Calculated properties

| compound | symmetry | system | method | remark | highest Γ-point phonon frequency [cm⁻¹] |
|---|---|---|---|---|---|
| tetragonal Ca$_{4}$PbTe$_{5}$ | No. 139 | - | PET-OMAD-S (machine-learned potential) | without LO-TO splitting | 187 |
| tetragonal NiAu$_{2}$ | No. 139 | - | DFT (r2SCAN) | without LO-TO splitting | 208 |
| orthorhombic GeCu$_{2}$O$_{4}$ | No. 70 | under biaxial strain of +2% in the (110) plane | hybrid DFT (HSE06) | without LO-TO splitting | 807 |
| SmPd2Ge2 | I4/mmm, no. 139 | - | DFT (r2SCAN) | without LO-TO splitting | 248 |
| CaAuGaAl2 | I4mm | - | DFT-PBEsol | without LO-TO splitting | 291 |
| tetragonal Ba$_{4}$CaTi$_{5}$O$_{15}$ | No. 123 | - | DFT (r2SCAN) | has imaginary modes; without LO-TO splitting | 844 |
| rhombohedral Na$_{2}$SnTeO$_{6}$ | No. 146 | - | r2SCAN+D3(BJ)-ATM | without LO-TO splitting | 683 |
| rhombohedral BeMg$_{3}$STe$_{3}$ | No. 160 | - | DFT (r2SCAN) | without LO-TO splitting | 414 |